DFT results

Q: What does r2SCAN meta-GGA give for MnFeSiN3 (Cc)?
A: The volume of the unit cell is 256.8 Å³, the number of atoms in the cell is 24 and the volume per atom is 10.70 Å³.

Q: What does bond-order (force field) give for tetragonal ordered CdSe₀.₅Te₀.₅ (P4̄m2, No. 115)?
A: The cell volume V (4 atoms) is 122.5 Å³.

Q: What does r2SCAN meta-GGA give for monoclinic Cu₂MgTiO₄ (C2/m, No. 12)?
A: The unit cell volume is 181.0 Å³ and the number of atoms in the cell is 16.

Q: What does SCAN give for tetragonal K₄CaRhNb₄O₁₅ (P4/m, No. 83)?
A: The volume of the unit cell (25 atoms) is 311.5 Å³.

Q: What does MACE-MPA-0+D3(BJ) (machine-learned potential) give for rhombohedral ordered Na₀.₅Li₀.₅NO₃ (R3̄, No. 148)?
A: The unit cell volume (hexagonal axes, 30 atoms) is 336.0 Å³ and the volume per atom is 11.20 Å³.

Task: estimate the DFT (PBEsol) result for tetragonal Zr₅BN₄ (I4/m, No. 87).
Answer: conventional cell volume (Z = 2) 245.2 Å³ and volume per atom 12.26 Å³

Task: estimate the DFT (PBEsol) result for orthorhombic Fe₂OSe (Cmmm, No. 65).
Answer: volume of the unit cell 105.4 Å³ and number of formula units Z 2

Task: estimate the r2SCAN meta-GGA result for monoclinic HfV₂Co (Cm, No. 8).
Answer: conventional cell volume (40 atoms) 580.4 Å³ and volume per atom 14.51 Å³